Computed values

We ran r2SCAN+D4 on NaLiSrSiO4 (I-4) (-3% biaxial strain in the (001) plane, other dimensions held) and found that its lowest optical phonon at the zone centre (negative if imaginary) is 179.5 cm⁻¹, its mean electronic relative permittivity is 2.844, its long-wavelength refractive index (mean over directions) is 1.687 and its birefringence (extraordinary less ordinary index) is 0.022. We ran DFT-r2SCAN on Au4Sn2Sb (No. 11) and found that its states at the Fermi level per eV per atom of its element (Au 5d) is 0.12, its states at the Fermi level per eV per atom of its element (Sn 5s) is 0.067, its states at the Fermi level per eV per atom of its element (Sn 5p) is 0.59, its states at the Fermi level per eV per atom of its element (Sb 5s) is 0.053 and its states at the Fermi level per eV per atom of its element (Sb 5p) is 0.58. We ran DFT-r2SCAN on YTiPt6 (No. 123) and found that its plasma energy is 3.6 eV, its root mean square Fermi speed is 0.43 ×10⁶ m/s, its coupling weighted logarithmic mean phonon energy is 12 meV, its coupling weighted root mean square phonon energy is 15 meV, its lambda times mean square phonon energy is 44 meV² and its phonon energy below which half of lambda lies is 13 meV. We ran r2SCAN+rVV10 on an InPd4Sb3(010) slab (No. 44) (11.2 Å film) and found that its surface energy is 1.3 J/m2. We ran DFT-r2SCAN on Pd3Pt (No. 25) and found that its net magnetic moment is 0.4 μB/atom. We ran r2SCAN with HSE06 band edges on a Se vacancy defect (VSe) in CdAl4As4Se (No. 160) (in the growth that favours it most) (remark: further charges may be stable) and found that its formation energy with Fermi level in mid gap is 1.05 eV. We ran r2SCAN with spin–orbit coupling on Pb6Se5 (No. 12) (remark: The undoped crystal's own electrons and holes change the coefficient by 10 μV/K or more up to 10²⁰ per cm³ at 300 K, up to 10²¹ at 600 K and up to 10²¹ at 900 K, and the second set's often at heavier doping and lower temperature too. Those values, of which some even have their sign reversed, hang on the overlap, and on giving electrons and holes the same relaxation time. r2SCAN can close a real gap. HSE06 gives these bands no gap) and found that its undoped conductivity over relaxation time (300 K) is 46 ×10¹⁸ per Ω m s, its undoped conductivity over relaxation time (600 K) is 54 ×10¹⁸ per Ω m s and its undoped conductivity over relaxation time (900 K) is 62 ×10¹⁸ per Ω m s. When RbKAgRhH6 (No. 156) is calculated with DFT-r2SCAN, the density is 3.608 g/cm³, the mean distance to the nearest neighbour is 1.967 Å, the lattice constant a is 5.847 Å, the lattice constant c is 5.307 Å and the mean distance from the Ag site to its 6 nearest neighbours is 2.187 Å. We ran DFT-r2SCAN on Ba2CaMgCd2Sb2As2 (Cm) and found that its volume is 30 Å³/atom. We ran DFT-r2SCAN on Y5P4Te (No. 71) and found that its volume is 24 Å³/atom. When Cs2BaI4 (No. 12) is calculated with r2SCAN+rVV10 shifted to the HSE06 gap, the refractive index at long wavelengths is 1.81, the electronic permittivity is 3.28, the refractive index at 589 nm is 1.86, the birefringence at long wavelengths is 0.024, the birefringence at 589 nm is 0.026 and the Abbe number is 26. We ran DFT-r2SCAN on MgAgAl3 (No. 2) and found that its field gradient Vzz (Mg) is -0.29 ×10²¹ V/m², its field gradient's asymmetry (Mg) is 0.54, its quadrupole coupling size (Mg) is 1.41 MHz and its highest NQR line (Mg) is 0.403 MHz.